Simulation summary

With rev-vdW-DF2, we obtain for 2Ha-TaSe2 a unit-cell volume of 130.7 Å³ and a number of formula units Z of 2.
Calculations on CuPt-ordered In2PAs (R3m) with GFN1-xTB (tight binding) yield a unit-cell volume (hexagonal axes) of 326.9 Å³ and a number of formula units Z of 3.
With r2SCAN+U, we obtain for Fe2GeO5 (Cc) a unit-cell volume (Z = 4) of 325.1 Å³.
Calculations on ScGeTe3 (R-3) with r2SCAN+rVV10 yield a unit-cell volume (hexagonal axes) of 934.2 Å³ and a number of formula units Z of 6.
With PBE, we obtain for Cd3CoSe3S (Amm2) a unit-cell volume (Z = 2) of 425.7 Å³.
With LDA, we obtain for 1T-SnSe2 (P-3m1) a unit-cell volume of 73.45 Å³ and a number of formula units Z of 1.
Calculations on Li2MgNi3H9 (P-3m1) with SevenNet-0 (machine-learned potential) yield a unit-cell volume of 109.6 Å³ and a number of formula units Z of 1.
With rVV10, we obtain for WSn3Te8 (P-6m2) a unit-cell volume of 375.0 Å³ and a number of formula units Z of 1.
With r2SCAN, we obtain for Hf2TiSiGe (Pmc21) a unit-cell volume (10 atoms) of 175.0 Å³ and a volume per atom of 17.50 Å³.
With r2SCAN+rVV10, we obtain for TaPt (P4/mmm) a unit-cell volume (2 atoms) of 31.93 Å³.
With r2SCAN+rVV10, we obtain for CsSbF6 (R-3) a unit-cell volume (hexagonal axes, 24 atoms) of 410.9 Å³.
With r2SCAN, we obtain for orthorhombic perovskite YInO3 a unit-cell volume (Z = 4) of 258.6 Å³.